Simulation summary

vanadium niobium selenide (VNbSe$_{4}$) (#187) was studied in PBE+D3(BJ), where its net magnetic moment equals 1.04 μB/formula unit.
Within r²SCAN, strontium bismuth fluoride (Sr$_{7}$Bi$_{2}$F$_{10}$) (#139) is found to have a magnetic moment of 0.00 μB per formula unit.
Within GGA-PBE, HfV2Sn3 (Cmcm) is found to have a total spin moment of 0.01 μB per formula unit.
Within optB86b-vdW, Y$_{2}$CBr$_{2}$ (#164) is found to have a magnetic moment of 0.00 μB/formula unit.
sodium europium bismuth sulfide (Na$_{3}$Eu$_{2}$BiS$_{6}$) (#12) was studied in GGA-PBEsol (remark: another spin order may be lower), where its total spin moment equals 12.0 μB/formula unit.
Within LDA (VWN), CoPd (P4/mmm) is found to have a total spin moment of 2.20 μB per formula unit.
Within r²SCAN, intermetallic Dy$_{2}$Ir$_{3}$Al$_{9}$ (#63) (remark: 4f moments left out) is found to have a net moment of 0.00 μB/formula unit.
LaBiAl$_{2}$Mo$_{2}$O$_{12}$ (#7) was studied in r²SCAN+U, where its magnetic moment per formula unit equals 0.00 μB.
Within HSE, GeSiO4 (P3121) is found to have a total spin moment per formula unit of 0.00 μB.
titanium ruthenium oxide (TiRu$_{2}$O$_{6}$) (#60) was studied in r²SCAN, where its magnetic moment equals 0.00 μB/formula unit.
lithium strontium molybdenum oxide (Li$_{3}$Sr$_{2}$MoO$_{6}$) (#12) was studied in r²SCAN+U, where its total magnetic moment per formula unit equals 0.00 μB.
Within r²SCAN+rVV10, YMg2SbN4 (P2/c) is found to have a total spin moment per formula unit of 0.00 μB.